Calculations on tetragonal Ba2PdGa10 (I4/mmm) with r2SCAN meta-GGA yield an elastic constant (C11) of 104 GPa, an elastic constant (C12) of 31.9 GPa, an elastic constant (C13) of 44.0 GPa, an elastic constant (C33) of 111 GPa, an elastic constant (C44) of 27.1 GPa and an elastic constant (C66) of 31.9 GPa. Calculations on a Ru_Co center in hexagonal Co3Si (P63/mmc) (sublattice concentration 1/18) with PET-OMat-S (machine-learned potential) yield a substitution energy of 0.44 eV. Calculations on Sc4CuC2Bi (P-6m2) with r2SCAN meta-GGA yield a states at the Fermi level of 0.35 per eV per atom. With HSE06 + spin-orbit coupling, we obtain for holes in Lu3BiO3 (C2/m) a highest power factor over relaxation time (300 K) of 19 ×10¹⁰ W/(m K² s), a highest power factor over relaxation time (600 K) of 43 ×10¹⁰ W/(m K² s) and a highest power factor over relaxation time (900 K) of 66 ×10¹⁰ W/(m K² s). With r2SCAN meta-GGA, we obtain for AgVOF4 (P21/c) a formation energy of -2.47 eV per atom. Calculations on triclinic MnCr2Ti3(PO4)6 (P1) with r2SCAN+U yield a volume of 12.4 Å³ per atom. With r2SCAN meta-GGA, we obtain for the dilute limit of Sr doping in hexagonal Zr5Pb3S (P63/mcm) (remark: it replaces Zr) a heat of solution at saturation of 1.04 eV and a change of volume of 14.4 Å³ per solute atom. Calculations on the tetragonal VNbO4(001) surface (I41/a) (5.1 Å thick film) with r2SCAN+D3(BJ)-ATM yield a magnetic moment of 0.33 μB per atom. With HSE06 + spin-orbit coupling, we obtain for monoclinic CuGeSiP3 (Cm) a undoped Seebeck coefficient (third, 300 K) of 237 μV/K, a undoped Seebeck coefficient (third, 600 K) of -45 μV/K and a undoped Seebeck coefficient (third, 900 K) of -238 μV/K. Calculations on monoclinic ordered Ca3FeGa0.25Al0.75Zr2SiO12 (C2) with r2SCAN+U yield a calculated least direct gap of 3.31 eV and a calculated band gap with spin-orbit coupling of 3.31 eV. With r2SCAN+rVV10, we obtain for orthorhombic SrYAgTe2S (Cmcm) (temp. 600 K) a lattice thermal conductivity (a) of 1.1 W/(m K), a lattice thermal conductivity (b) of 0.75 W/(m K) and a lattice thermal conductivity (c) of 0.79 W/(m K). With r2SCAN meta-GGA, we obtain for orthorhombic Zr4BN2 (Cmcm) a formation energy of -1.35 eV per atom.